Calculated properties

According to PBEsol, NaLiAs2Se4 (space group Cm) ((1+1) SL) (remark: doubtful) has an average electron effective mass of 0.12 m_0.

According to r²SCAN, CaCN2 (space group R-3m) (at 8 GPa) has an average electron effective mass of 0.74 m_0.

At the HSE06 with spin-orbit coupling where it matters level, RaBaZnN2 (space group P4/nmm) shows an average electron effective mass of 0.79 m_0.

At the LDA level, Mg4Te3Se (space group Cm) shows an average electron effective mass of 0.20 m_0.

At the LDA level, Nowotny–Juza LiMgAs shows an average electron effective mass of 0.13 m_0.

At the PBE+D2 level, wurtzite BN ((11-20)-plane biaxial strain: -1.6%) shows an average electron effective mass of 0.41 m_0.

According to r²SCAN, GaSn2TaO6 (space group R3) has an average electron effective mass of 1.33 m_0.

According to optB88-vdW, Sc3AlN4 (space group I4/mmm) (+1% biaxial strain in the (001) plane) has an average electron effective mass of 0.25 m_0.

At the PBEsol level, chalcopyrite LiGaTe2 (under 0.5 GPa) shows an average electron effective mass of 0.48 m_0.

According to optB88-vdW, YInGa2N4 (space group R3m) has an average electron effective mass of 0.25 m_0.

According to LDA, KO3Br (space group R3m) (+3.6% biaxial strain in the (0001) plane, other dimensions held) has an average electron effective mass of 0.61 m_0.

When CdTe (F-43m) is measured, the electron mass is 0.11 m_e (density-of-states). According to r²SCAN, zinc-blende CdTe (space group F-43m) has an average electron effective mass of 0.09 m_0.

At the PBE level, CuAu-ordered GaAlAs2 (uniaxial ε_[001] = +1.6%, ε_⊥ = 0) (remark: doubtful) shows an average electron effective mass of 0.07 m_0.

According to PBE, GaAl3N4 (space group P3m1) has an average electron effective mass of 0.27 m_0.

According to r²SCAN, CsHgF3 (space group Pm-3m) (cell parameters taken from CsCdF3) has an average electron effective mass of 0.35 m_0.

At the PBEsol level, c-BAs (ε_[111] = +4.5%, uniaxial) shows an average electron effective mass of 0.32 m_0.

When unstrained SiC (zincblende, F-43m) is measured, the electron mass is 0.31 m_e. According to GFN1-xTB (tight binding), 3C-SiC (space group F-43m) ((001)-plane biaxial strain: -1.2%) has an average electron effective mass of 0.43 m_0.

Experimentally, AlAs (F-43m) has an electron mass of 0.71 m_e (low temperature). According to PBEsol, zinc-blende AlAs (space group F-43m) has an average electron effective mass of 0.31 m_0.

At the HSE06 with spin-orbit coupling where it matters level, SrMg2P2 (space group P-3m1) shows an average electron effective mass of 0.39 m_0.

According to r2SCAN+rVV10, Li4AgCl5 (space group I4/mmm) has an average electron effective mass of 0.58 m_0.

At the revPBE+D3(BJ) level, Al3PSb2 (space group I-4m2) ([001]–[100] shear strain: +2.25%) shows an average electron effective mass of 0.18 m_0.

According to PBEsol, rhombohedral LaAlO3 (space group R-3c) has an average electron effective mass of 0.79 m_0.

According to PBE, CaZn2N2 (space group P-3m1) has an average electron effective mass of 0.10 m_0.

At the r²SCAN level, GeSe2 (space group Fdd2) ((001)-plane biaxial strain: +0.75%) shows an average electron effective mass of 0.61 m_0.

According to LDA, InAl2P2As (space group I-4m2) (on the lattice of GaAl2P2As) has an average electron effective mass of 0.31 m_0.

Measurements on CuGaS2 (I-42d) find an electron mass of 0.13 m_e (phase-shift-difference). According to r²SCAN, CuGaS2 (space group R-3m) has an average electron effective mass of 0.31 m_0.

At the r²SCAN level, K2PtBr4 (space group P4/mmm) (-2% biaxial strain in the (001) plane) shows an average electron effective mass of 0.67 m_0.

According to PBEsol, Ba3Al3Si2GeH3 (space group R3) has an average electron effective mass of 0.25 m_0.

At the PBE level, Al8PAs6Sb (space group Pmm2) shows an average electron effective mass of 0.23 m_0.

According to LDA, K2Te (space group Fm-3m) has an average electron effective mass of 0.28 m_0.

At the PBEsol level, ScGaN2 (space group P3m1) ((0001)-plane biaxial strain: +1%) shows an average electron effective mass of 0.21 m_0.

At the LDA level, rorisite (CaFCl) (space group P4/nmm) (+3% biaxial strain in the (001) plane) shows an average electron effective mass of 0.64 m_0.